Computed values

r2SCAN gives tetragonal Al2 Fe1 Hf2 Ir2 Mn1 in P-4m2, no. 115 a Mn spin moment magnitude (with SOC) of 3.70 μ_B, a Fe spin moment magnitude (with SOC) of 2.04 μ_B and a net spin moment with SOC of 2.08 μB per formula unit.